Cs3Pb2PaS6 in C2/m, monoclinic by r²SCAN+rVV10 -> formation energy relative to the convex hull 0.0 meV atom⁻¹, cohesive energy 4.24 eV atom⁻¹, D_calc 5.53 g cm⁻³, SOC-corrected formation energy -1.382 eV atom⁻¹
TaMoS4 in Cm, monoclinic by r²SCAN+rVV10 -> formation energy relative to the convex hull 9 meV atom⁻¹, cohesive energy 5.53 eV atom⁻¹, D_calc 5.99 g cm⁻³, SOC-corrected formation energy -1.089 eV atom⁻¹
CoMn2V3(PO4)6 in P1 by r²SCAN+U -> formation energy relative to the convex hull 24 meV atom⁻¹, D_calc 3.39 g cm⁻³
KMnBr2F in P4/mmm, tetragonal by r²SCAN+U+rVV10 -> formation energy relative to the convex hull 27 meV atom⁻¹, D_calc 3.76 g cm⁻³
RbMnScSe3 in Cmcm, orthorhombic by r²SCAN+rVV10 -> formation energy relative to the convex hull 8 meV atom⁻¹, cohesive energy 4.34 eV atom⁻¹, D_calc 4.42 g cm⁻³
SrGdCuTe2Se in Cmcm by r²SCAN+rVV10 -> formation energy relative to the convex hull 6 meV atom⁻¹, cohesive energy 4.54 eV atom⁻¹, D_calc 6.47 g cm⁻³, SOC-corrected formation energy -1.523 eV atom⁻¹
InSbBr4 in C2/c, monoclinic by r²SCAN+rVV10 -> formation energy relative to the convex hull 156 meV atom⁻¹, cohesive energy 2.56 eV atom⁻¹, D_calc 4.58 g cm⁻³, SOC-corrected formation energy -0.654 eV atom⁻¹
Cs3Sr2PuO6 in C2/m by r2SCAN -> formation energy relative to the convex hull 0.0 meV atom⁻¹, cohesive energy 4.67 eV atom⁻¹, D_calc 6.30 g cm⁻³, SOC-corrected formation energy -2.544 eV atom⁻¹
BaSc(BO3)2 in C2/c by r2SCAN -> formation energy relative to the convex hull 110 meV atom⁻¹, cohesive energy 6.44 eV atom⁻¹, D_calc 3.72 g cm⁻³
C4H14CaN2O7 in P-1, triclinic by r²SCAN+rVV10 -> formation energy relative to the convex hull 76 meV atom⁻¹, cohesive energy 4.34 eV atom⁻¹, D_calc 1.62 g cm⁻³
LiCrMo2O8 in P-1, triclinic by r²SCAN+U -> formation energy relative to the convex hull 0.0 meV atom⁻¹, D_calc 4.03 g cm⁻³
α-Mg2P2O7 by r2SCAN -> formation energy relative to the convex hull 0.0 meV atom⁻¹, cohesive energy 5.51 eV atom⁻¹, D_calc 3.09 g cm⁻³ [observed: density 3.058 g/cm³ (monoclinic)]
TlYCdCl6 in P-31c by r²SCAN+rVV10 -> formation energy relative to the convex hull 38 meV atom⁻¹, cohesive energy 3.70 eV atom⁻¹, D_calc 3.77 g cm⁻³, SOC-corrected formation energy -1.914 eV atom⁻¹
C4H14B5NO11 in P-1 by r²SCAN+rVV10 -> formation energy relative to the convex hull 78 meV atom⁻¹, cohesive energy 5.03 eV atom⁻¹, D_calc 1.66 g cm⁻³
CuSeO4·H2O in P-1, triclinic by r2SCAN -> formation energy relative to the convex hull 0.0 meV atom⁻¹, cohesive energy 3.64 eV atom⁻¹, D_calc 3.86 g cm⁻³
FeReF6 in C2/m, monoclinic by r²SCAN+U -> formation energy relative to the convex hull 9 meV atom⁻¹, D_calc 5.16 g cm⁻³, SOC-corrected formation energy -2.402 eV atom⁻¹